Calculated properties

PET-OMat-S (machine-learned potential) gives cubic nickel germanide (F4̄3m) a conventional cell volume of 150.2 Å³ and a number of formula units Z of 4.
HSE06 predicts that YTaAl (P4/nmm) has a unit cell volume of 135.7 Å³, a number of atoms in the cell of 6 and a volume per atom of 22.62 Å³.
SOGGA predicts that MgTe (F-43m) has a unit cell volume of 265.4 Å³ and a number of atoms in the cell of 8.
PET-OMat-S+D3(BJ) (machine-learned potential) gives Sc2GaAlO6 (Cm) a cell volume of 222.0 Å³ and a number of atoms in the cell of 20.
HSE06 gives rhombohedral La₆MoO₁₂ (R3̄) a cell volume (hexagonal axes, 57 atoms) of 904.6 Å³.
r2SCAN+D3(BJ) gives monoclinic germanium(IV) sulfide (P2₁/c) a unit-cell volume of 291.1 Å³ and a number of atoms in the cell of 12.
r2SCAN+rVV10 predicts that cubic Mo₇Co (Im3̄m) has a unit cell volume (Z = 2) of 240.9 Å³.
PET-MAD-S 1.6 (machine-learned potential) predicts that trigonal Si₂CGe (P3m1) has a unit cell volume (Z = 2) of 121.2 Å³.
GFN1-xTB (tight binding) gives Ti2C (I41/amd) a unit cell volume (12 atoms) of 153.1 Å³.
PBEsol predicts that Hf2Ru3N5 (I4/mmm) has a unit-cell volume (20 atoms) of 206.7 Å³.
r2SCAN predicts that tetragonal TiNbGa₂ (P4/mmm) has a unit cell volume (4 atoms) of 63.32 Å³.
r2SCAN+rVV10 gives cubic Ag₃NbTe₄ (P4̄3m) a unit cell volume of 254.8 Å³ and a number of atoms in the cell of 8.
r2SCAN predicts that cubic SnGeF₆ (Fm3̄m) has a volume of the unit cell (32 atoms) of 588.2 Å³ and a volume per atom of 18.38 Å³.
r2SCAN gives CaIrGe3 (I4mm) a cell volume V of 194.9 Å³ and a number of formula units Z of 2.
r2SCAN gives tetragonal Y₂MnRh₄Ge₃ (P4̄m2) a unit cell volume of 175.0 Å³ and a number of formula units Z of 1.
HSE06 predicts that orthorhombic Cu₂SnTe₃ (Imm2) has a unit cell volume of 348.0 Å³ and a number of formula units Z of 2.